Simulation summary

Within r²SCAN, the (20-1) Ag3Cu4O8 surface [P-1] is found to have a γ_surf of 0.37 J m-2.
Within r2SCAN+rVV10, the (110) surface of K4HfTe4 [P42/nmc] is found to have a γ_surf of 0.18 J m-2.
Within r2SCAN+rVV10, the (11-22) Tm10In3Sb3 surface [P-62m] is found to have a γ_surf of 1.30 J m-2.
Within r²SCAN, the (102) surface of In2SnSe [I-42d] is found to have a γ_surf of 0.43 J m-2.
the (212) NaIn2Ga surface [P4/mmm] was studied in r2SCAN+rVV10, where its γ_surf equals 0.47 J m-2.
Within r²SCAN, the (110) Fe2CrSi surface [Fm-3m] (Fe2CrSi termination above Fe2CrSi) is found to have a γ_surf of 2.27 J m-2.
the (001) CrPd5Au6 surface [Immm] (17.9 Å film) was studied in PET-OMat-S (machine-learned potential) (remark: not the ground state), where its γ_surf equals 1.16 J m-2.
the (110) ZrPt8 surface [I4/mmm] was studied in r²SCAN, where its γ_surf equals 1.88 J m-2.
Within MACE-MPA-0 (machine-learned potential), the (110) surface of Sc3RhCo2 [P4/mmm] (8.8 Å film) is found to have a γ_surf of 1.60 J m-2.
the (110) tetragonal tungsten bronze Ba3Ta5O15 surface (a half layer of Ba termination above O) was studied in r²SCAN, where its γ_surf equals 1.29 J m-2.
the (001) La4Sc4PS10Cl surface [P1] was studied in r²SCAN, where its γ_surf equals 0.75 J m-2.
The (100) surface of Y4N3 [I4/mmm] (12.2 Å film) was studied in GGA-PBEsol, where its γ_surf equals 1.05 J m-2.
the (010) NaLi3CuAgSb2 surface [Pmm2] was studied in r2SCAN+rVV10, where its γ_surf equals 0.64 J m-2.
Within MACE-MPA-0 (machine-learned potential), the (110) HfTaMn2 surface [P4/mmm] (8.7 Å film) is found to have a γ_surf of 2.24 J m-2.
Within r2SCAN+rVV10, the (103) surface of ZrNbFe4Sn2 [P4/mmm] is found to have a γ_surf of 2.04 J m-2.
The (110) surface of KSc2F7 [Cmmm] was studied in r²SCAN, where its γ_surf equals 0.37 J m-2.
the (100) FrNa2SbS4 surface [I-42m] (3.7 Å film) was studied in PET-MAD-S 1.6 (machine-learned potential), where its γ_surf equals 0.29 J m-2.
Within PET-MAD-S 1.6 (machine-learned potential), the (101) surface of Zr2TiGe2 [P4/mbm] (11.6 Å film) is found to have a γ_surf of 2.26 J m-2.
Within r²SCAN, the (130) BiCuSF2 surface [Cmcm] (S termination above Bi) is found to have a γ_surf of 0.36 J m-2.
the (111) ScSbO4 surface [P2_12_12] was studied in r²SCAN, where its γ_surf equals 1.47 J m-2.
Within LDA, the (110) TaNb2W3 surface [P4/mmm] (9.1 Å film) (remark: doubtful: it includes the strain energy of another functional's geometry) is found to have a γ_surf of 3.29 J m-2.
the (110) Mg4CuO5 surface [I4/mmm] (4.2 Å film) was studied in SevenNet-0 (machine-learned potential), where its γ_surf equals 0.75 J m-2.
Within r2SCAN+rVV10, the (10-10) Ho2CTe surface [P6_3/mmc] is found to have a γ_surf of 1.00 J m-2.
Within r²SCAN, the (331) TiCoGe surface [F-43m] is found to have a γ_surf of 1.86 J m-2.